Task: estimate the rSCAN result for Ag3AlGa2Se6 (space group C2) (remark: doubtful: it includes the strain energy of another functional's geometry).
Answer: AgAlSe2–AgGaSe2 mixing energy (P-4m2 endmembers as reference) 1.007 meV per atom

Q: What does the study of doping limits (r2SCAN+rVV10, against HSE06's band edges) give for BiIn2GaS6 (space group P21/m)?
A: The E_CBM − E_pin for n-type doping is 0.31 eV and the EF − EV at the p-type doping limit is 0.79 eV.

Task: estimate the r2SCAN+rVV10 result for Rb3PuCl6 (space group P2_1/c).
Answer: size of the spin moment per plutonium atom with spin-orbit interaction included 4.53 Bohr magnetons and total spin mag. moment incl. SO coupling 4.85 μB per formula unit

Task: estimate the HSE06 hybrid DFT result for the complex formed by a Si substitutional on Ga and an O interstitial in monoclinic gallia.
Answer: transition level (+/-) above Ev 2.84 eV and transition level (+/-) below Ec 1.34 eV